DFT results

[r²SCAN] low-temperature Ru₂Ge₃, (010)-oriented surface, outermost layer 2 Ge, subsurface 2 Ru: surface formation energy = 2.19 J/m2
[r2SCAN+U+rVV10] (NH₄)₂VOF₄ in Pna2₁, (110)-oriented surface, outermost layer H (out of NH₂O), subsurface NHO (out of NH₂O) and HF: surface formation energy = 0.31 J/m2
[r2SCAN+U] double perovskite Sr₂CrOsO₆ in R3̄, (011̄8)-oriented surface: surface formation energy = 1.57 J/m2
[r²SCAN] La₂Si₂P₅H in P2₁, (100)-oriented surface: surface formation energy = 0.69 J/m2